Simulation summary

Task: estimate the DFT (r2SCAN) result for AuCu72Si23 (space group P-6m2).
Answer: E_form -0.05 eV atom⁻¹

Q: What does DFT (r2SCAN) give for CoMo2NiPt3 (space group Cm)?
A: The site magnetic moment (max.) is 2.10 μB and the unsigned degree of spin polarisation at E_F is 13 %.

Q: What does HSE06 + spin-orbit coupling give for hole-type charge carriers in PdPt3Se8 (space group R-3m)?
A: The Seebeck coefficient α for a doping density of 1e+18/cm³ at 600 K is -68 μV/K, the Seebeck coefficient α for a doping density of 1e+19/cm³ at 600 K is -45 μV/K, the Seebeck coefficient α for a doping density of 1e+20/cm³ at 600 K is 126 μV/K and the Seebeck coefficient α for a doping density of 1e+21/cm³ at 600 K is 64 μV/K.

Q: What does DFT (r2SCAN) give for Cu2NiP4PtSr4 (space group Imm2) (+1% isotropic strain within the (001) plane)?
A: The lowest Γ-point phonon frequency excluding acoustic modes (imaginary reported as negative) is 74.95 cm⁻¹.

Task: estimate the DFT (r2SCAN) result for Co2In2IrSc5 (space group P4/mbm).
Answer: average Sc Bader charge 1.43 e, average Co Bader charge -1.63 e, average Ir Bader charge -2.25 e and average In Bader charge -0.82 e

Task: estimate the r2SCAN+rVV10 result for MnRb2Sc2Se6 (space group C2/m).
Answer: valence band effective density of states N_v at room temperature 1.9e+19 per cm³, energy offset ΔE to the next same-spin valence band 0.00 eV and splitting between the highest spin-up and highest spin-down valence states 0.09 eV

Task: estimate the rev-vdW-DF2 result for a neutral gallium vacancy (V_Ga) (9-fold site) in Co2Ga4Hf3 (space group P3) (27-site supercell).
Answer: electronic density of states near the Fermi level (within about 0.4 eV) 0.560 states/eV per atom

Task: estimate the DFT (r2SCAN) result for ScMg6Zr (space group P4/mmm).
Answer: B_0 50 GPa

Q: What does DFT (r2SCAN) give for Ba2CsNb3O10 (space group P4/mmm)?
A: The NN Nb–O separation is 1.75 Å, the NN Ba–O separation is 2.76 Å and the NN Cs–O separation is 3.22 Å.

Task: estimate the DFT (r2SCAN) result for Y13Co2 (space group P-1).
Answer: magnetization M 0.00 μ_B/atom

Q: What does DFT (r2SCAN) give for P4W (space group C2/c) (remark: metallic, and in good metals electrons carry most of the heat)?
A: The Pugh ratio (K/G) is 1.43, the longitudinal sound velocity is 6.84 km s⁻¹, the speed of sound (transverse waves) is 4.11 km s⁻¹, the v_m is 4.55 km s⁻¹, the T_D is 534 K and the minimum lattice contribution to the thermal conductivity is 1.3 W/(m K).

Q: What does DFT (r2SCAN) give for the Cu2La3Sb4 (310) surface (space group I-42d)?
A: The surface energy γ is 0.86 J/m².

Q: What does HSE06 + spin-orbit coupling give for Ag4Bi3InS8 (space group R-3m)?
A: The intrinsic a-axis thermopower at room temperature is 29 μV/K, the intrinsic a-axis thermopower at 600 K is 22 μV/K, the intrinsic a-axis thermopower at 900 K is 23 μV/K, the thermopower S (undoped, c direction, 300 K) is 11 μV/K, the thermopower S (undoped, c direction, 600 K) is 24 μV/K and the thermopower S (undoped, c direction, 900 K) is 28 μV/K.

Task: estimate the vdW-DF2 result for C5H10N2O5 (space group C2/c) (under 0.5 GPa pressure).
Answer: CBM effective mass 7.32 m0

Q: What does DFT (r2SCAN) give for the (001) surface of RuGa3 (space group P42/mnm) (ending in RuGa over Ga, from the bulk band edges)?
A: The surface electron affinity is 4.11 eV.

Task: estimate the r2SCAN+U result for FeV(P2O7)2 (space group P1).
Answer: CBM effective mass 3.60 m0

Task: estimate the DFT (r2SCAN) result for SrZnO2 (strontium zincate) (space group P3121).
Answer: lowest Γ-point phonon frequency excluding acoustic modes (imaginary reported as negative) 47.00 cm⁻¹, average high-frequency dielectric constant 3.636, n_∞ (orientational average) 1.907 and double refraction (n_e − n_o) 0.006

Q: What does hybrid DFT (HSE06) give for Na2TaVSe4 (space group P-6m2)?
A: The calculated band gap is 0.09 eV.

Q: What does LAK give for arsenic replacing antimony (As_Sb) in Ga2S4Sb (space group I4/m) (1-in-4 replacement) (remark: doubtful: the average over energy may be far from the value at the Fermi level itself, and can even change the other way)?
A: The electronic density of states near the Fermi level (within about 0.4 eV) is 0.379 states/eV per atom.

Task: estimate the DFT (r2SCAN) result for Ta3V2W4 (space group P-3m1).
Answer: unscreened plasma energy of the conduction electrons 6.35 eV, lowest unscreened intraband plasma energy over electric-field directions 5.81 eV, energy of the lowest plasmon mode 23.50 eV, Q_LSP (−ε′/ε″) at 633 nm 0.06, opaque-surface solar absorptance α_sol 35 % and luminous transmittance T_lum for a 10 nm thin film 19 %

Task: estimate the TPSS result for AlIr2SbTa2 (space group Fdd2).
Answer: calculated largest energy gap near the Fermi level 0.605 eV and calculated ε(lowest unoccupied) − ε(highest occupied) 0.605 eV

Task: estimate the DFT (r2SCAN) result for NaAlH4 (space group I41/a).
Answer: square root of the c-axis mean-square displacement (MSD) of Na at 298 K 0.151 Å, Na RMS displacement ⊥ c at 298 K 0.157 Å, square root of the c-axis mean-square displacement (MSD) of Al at 298 K 0.139 Å, Al RMS displacement ⊥ c at 298 K 0.120 Å, square root of the c-axis mean-square displacement (MSD) of H at 298 K 0.190 Å and H RMS displacement ⊥ c at 298 K 0.184 Å

Task: estimate the r2SCAN with HSE06 band edges result for Li on Mg's site in BaSr2MgSi2O8 (space group P-3m1) (in the growth that favours it most) (remark: further charges may be stable).
Answer: defect formation energy at mid-gap -0.81 eV

Task: estimate the r2SCAN+U result for warwickite-type BCoFeO4.
Answer: dE_g/dP -11.2 meV/GPa, calculated volumetric deformation potential of the energy gap 1.84 eV, calculated volume deformation potential of the minimum direct band gap 3.10 eV, volume scaling exponent of the magnetic moment 0.09 and K 165 GPa

Task: estimate the hybrid DFT (HSE06) result for MnO6SnSr2 (space group P4/mmm).
Answer: calculated minimum direct band gap 1.68 eV and calculated energy gap including spin-orbit interaction 1.67 eV

Task: estimate the r2SCAN+rVV10 result for amorphous Hf75Zr17Si8 oxide (remark: a learned potential made the glass).
Answer: mass density ρ_m 8.324 g/cm3, Young's modulus 142.001 GPa, average coordination number of the cations 6.235, average bond length 2.086 Å and energy of formation ΔE_f -3.656 eV atom⁻¹

Q: What does DFT (r2SCAN) give for INaO6Sr2 (space group P21/c)?
A: The EFG V_zz (Na) is 0.148 ×10²¹ V/m², the (V_xx − V_yy)/V_zz at the Na site is 0.91, the absolute value of the nuclear quadrupole coupling constant of sodium is 0.371 MHz, the highest zero-field quadrupole resonance frequency of the Na nuclei is 0.210 MHz, the EFG V_zz (Sr) is -4.26 ×10²¹ V/m² and the (V_xx − V_yy)/V_zz at the Sr site is 0.51.

Task: estimate the PET-MAD-S 1.6 (machine-learned potential) result for MgYSn2 (space group P4/mmm).
Answer: lowest Γ-point phonon frequency excluding acoustic modes (imaginary reported as negative) 75.07 cm⁻¹

Q: What does r2SCAN+rVV10 and PBEsol+U give for Ba3S7V2 (space group P63)?
A: The highest electromechanical coupling k² in the thickness-shear mode is 1.7 %, the highest e_31,f under substrate clamping is 0.36 C/m2 and the maximum energy harvesting figure of merit is 0.84 GPa.

Q: What does PET-OMat-S (machine-learned potential) give for CrCu2O4Sc (space group C2/m)?
A: The Debye temperature (elastic) is 424.5 K.

Q: What does DFT (r2SCAN) give for BaC3Mg2Y2 (space group Pm) (remark: the magnetic order is undecided)?
A: The site magnetic moment (max.) is 0.09 μB, the saturation magnetization is 0.01 T and the unsigned degree of spin polarisation at E_F is 2 %.

Q: What does DFT (r2SCAN) give for BaBiIO6 (space group P312)?
A: The effective hole mass parallel to the ab plane is 3.3 m0 and the c-axis hole mass m_h,c is 8.9 m0.